Ge2MnSe4 (space group R-3m), at p = 3 GPa by HSE12s => max. atomic spin moment m_s 4.380 μB